Li2ZnGeO4 in Pc by DFT (r2SCAN) (remark: signs depend on the cell's orientation) -> r51 Pockels coefficient -0.28 pm/V, r23 Pockels coefficient 0.18 pm/V, r42 Pockels coefficient 0.17 pm/V, r33 Pockels coefficient -0.02 pm/V
tetragonal ordered CuGa₀.₅Al₀.₅S₂ in I-42m by DFT (r2SCAN) (remark: signs depend on the cell's orientation) -> r41 Pockels coefficient 0.64 pm/V, r63 Pockels coefficient -0.16 pm/V
orthorhombic ordered Mg₀.₅Zn₀.₅S in Pna2₁ by DFT (r2SCAN) (remark: signs depend on the cell's orientation) -> r33 Pockels coefficient -0.42 pm/V, r42 Pockels coefficient 0.35 pm/V, r51 Pockels coefficient 0.31 pm/V, r13 Pockels coefficient 0.30 pm/V, r23 Pockels coefficient 0.28 pm/V
Tl3AsS3 in R3m by r²SCAN and r²SCAN+rVV10 (remark: signs depend on the cell's orientation) -> r51 Pockels coefficient 3.93 pm/V, r13 Pockels coefficient 2.13 pm/V, r33 Pockels coefficient 1.81 pm/V, r22 Pockels coefficient -0.44 pm/V
AgAlTeS in Cc by r²SCAN and r²SCAN+rVV10 (remark: signs depend on the cell's orientation) -> r42 Pockels coefficient -2.40 pm/V, r51 Pockels coefficient 2.32 pm/V, r13 Pockels coefficient 2.02 pm/V, r23 Pockels coefficient -1.96 pm/V, r53 Pockels coefficient 1.54 pm/V, r31 Pockels coefficient 1.24 pm/V
beta-BaMo₂TeO₉ by DFT (r2SCAN) (remark: signs depend on the cell's orientation) -> r63 Pockels coefficient 1.81 pm/V, r41 Pockels coefficient -1.26 pm/V
ZnH4C4O4 in C2 by DFT (r2SCAN) (remark: signs depend on the cell's orientation) -> r41 Pockels coefficient -2.05 pm/V, r43 Pockels coefficient 1.29 pm/V, r22 Pockels coefficient 1.24 pm/V, r32 Pockels coefficient 0.90 pm/V, r63 Pockels coefficient -0.64 pm/V, r12 Pockels coefficient -0.42 pm/V
tetragonal Ag₂MgGeO₄ in I-4 by DFT (r2SCAN) (remark: signs depend on the cell's orientation) -> r63 Pockels coefficient 9.05 pm/V, r41 Pockels coefficient 6.54 pm/V, r13 Pockels coefficient -1.37 pm/V, r51 Pockels coefficient -0.56 pm/V
triclinic SrAg₂SiSeS₃ in P1 by DFT (r2SCAN) (remark: signs depend on the cell's orientation) -> r22 Pockels coefficient 2.23 pm/V, r11 Pockels coefficient 1.94 pm/V, r53 Pockels coefficient -1.88 pm/V, r32 Pockels coefficient -1.82 pm/V, r43 Pockels coefficient -1.60 pm/V, r21 Pockels coefficient -1.27 pm/V
InS in P-6m2 by r²SCAN and r²SCAN+rVV10 (remark: signs depend on the cell's orientation) -> r22 Pockels coefficient 2.77 pm/V
trigonal Ca₃Ga₃NbSi₂O₁₄ in P321 by DFT (r2SCAN) (remark: signs depend on the cell's orientation) -> r11 Pockels coefficient 0.79 pm/V, r41 Pockels coefficient -0.18 pm/V
TmAgTe2 in P-421m by r²SCAN and r²SCAN+rVV10 (remark: signs depend on the cell's orientation) -> r41 Pockels coefficient 1.16 pm/V, r63 Pockels coefficient 0.20 pm/V
tetragonal Cu₂ZnSiSe₄ in I-42m by DFT (r2SCAN) (remark: signs depend on the cell's orientation) -> r63 Pockels coefficient 1.90 pm/V, r41 Pockels coefficient 1.89 pm/V
rhombohedral strontium bismuth indium oxide Sr₂BiIn₃O₈ in R3m by DFT (r2SCAN) (remark: signs depend on the cell's orientation) -> r33 Pockels coefficient -7.24 pm/V, r13 Pockels coefficient -1.81 pm/V, r22 Pockels coefficient -0.99 pm/V, r51 Pockels coefficient -0.95 pm/V
tetragonal Cu₂MgSiTe₄ in I-42m by r²SCAN and r²SCAN+rVV10 (remark: signs depend on the cell's orientation) -> r63 Pockels coefficient 5.13 pm/V, r41 Pockels coefficient 4.98 pm/V
Ag4ZrSe4 in I-42m by r²SCAN and r²SCAN+rVV10 (remark: signs depend on the cell's orientation) -> r41 Pockels coefficient -1.11 pm/V, r63 Pockels coefficient -0.82 pm/V
rhombohedral CdGaPS in R3m by DFT (r2SCAN) (remark: signs depend on the cell's orientation) -> r33 Pockels coefficient -2.93 pm/V, r22 Pockels coefficient 1.59 pm/V, r51 Pockels coefficient 1.28 pm/V, r13 Pockels coefficient 0.99 pm/V
orthorhombic palladium fluoride PdF₄ in Fdd2 by DFT (r2SCAN) (remark: signs depend on the cell's orientation) -> r51 Pockels coefficient 5.63 pm/V, r13 Pockels coefficient 4.42 pm/V, r42 Pockels coefficient 3.89 pm/V, r23 Pockels coefficient 3.19 pm/V, r33 Pockels coefficient -1.34 pm/V
tetragonal AgMgAsO₄ in I-4 by DFT (r2SCAN) (remark: signs depend on the cell's orientation) -> r13 Pockels coefficient 3.57 pm/V, r51 Pockels coefficient 1.91 pm/V, r63 Pockels coefficient -0.90 pm/V, r41 Pockels coefficient -0.60 pm/V
Cu2B2Se3S in C2 by DFT (r2SCAN) (remark: signs depend on the cell's orientation) -> r63 Pockels coefficient -0.69 pm/V, r12 Pockels coefficient 0.69 pm/V, r61 Pockels coefficient 0.60 pm/V, r52 Pockels coefficient -0.50 pm/V, r32 Pockels coefficient -0.33 pm/V, r43 Pockels coefficient -0.30 pm/V
orthorhombic ordered Mg₀.₅Hg₀.₅S in Pmc2₁ by DFT (r2SCAN) (remark: signs depend on the cell's orientation) -> r33 Pockels coefficient 6.51 pm/V, r23 Pockels coefficient -4.10 pm/V, r51 Pockels coefficient -3.94 pm/V, r42 Pockels coefficient -2.05 pm/V, r13 Pockels coefficient -1.90 pm/V
triclinic ordered InTe₀.₅S₂.₅ in P1 by r²SCAN and r²SCAN+rVV10 (remark: signs depend on the cell's orientation) -> r63 Pockels coefficient -2.25 pm/V, r12 Pockels coefficient -1.89 pm/V, r43 Pockels coefficient -1.62 pm/V, r32 Pockels coefficient -1.59 pm/V, r21 Pockels coefficient 1.24 pm/V, r52 Pockels coefficient -1.17 pm/V
cubic RhPSe in P2₁3 by DFT (r2SCAN) (remark: signs depend on the cell's orientation) -> r41 Pockels coefficient 0.11 pm/V
triclinic lanthanum yttrium oxide La₃Y₁₃O₂₄ in P1 by DFT (r2SCAN) (remark: signs depend on the cell's orientation) -> r32 Pockels coefficient 0.23 pm/V, r13 Pockels coefficient -0.20 pm/V, r21 Pockels coefficient 0.17 pm/V, r62 Pockels coefficient 0.15 pm/V, r31 Pockels coefficient 0.15 pm/V, r11 Pockels coefficient -0.15 pm/V